First-principles data

Compound, Symmetry, Functional, Result
Zr4BTe4, C2/m, r²SCAN, states at Fermi level with spin-orbit coupling 0.28 per eV per atom
Ca5Au4, P21/c, r²SCAN, states at Fermi level with spin-orbit coupling 0.51 per eV per atom
ZnAu2GeTe4, I-42m, r2SCAN+rVV10, states at Fermi level with spin-orbit coupling 0.12 per eV per atom
SbAs, C2/m, r2SCAN+rVV10, states at Fermi level with spin-orbit coupling 0.04 per eV per atom
Ni4Ir3Zn, C2/m, r²SCAN, states at Fermi level with spin-orbit coupling 0.92 per eV per atom; cohesive energy with spin-orbit coupling 4.90 eV/atom
RhIrCuSi, F-43m, r²SCAN, states at Fermi level with spin-orbit coupling 0.32 per eV per atom; cohesive energy with spin-orbit coupling 5.51 eV/atom
Li3Ta12O31, Pm, r²SCAN, states at Fermi level with spin-orbit coupling 0.009 per eV per atom; cohesive energy with spin-orbit coupling 6.95 eV/atom
Ta2Nb6V, P-1, r²SCAN, states at Fermi level with spin-orbit coupling 1.27 per eV per atom; cohesive energy with spin-orbit coupling 6.40 eV/atom
Ti2Ir2In, P4/mbm, r²SCAN, states at Fermi level with spin-orbit coupling 0.68 per eV per atom
Ca2Pd4GeSb3, P-4m2, r²SCAN, states at Fermi level with spin-orbit coupling 0.50 per eV per atom
HfV2, P63/mmc, r²SCAN, states at Fermi level with spin-orbit coupling 1.43 per eV per atom; cohesive energy with spin-orbit coupling 5.08 eV/atom
Sr2Pd3AuSi4, P-4m2, r²SCAN, states at Fermi level with spin-orbit coupling 0.50 per eV per atom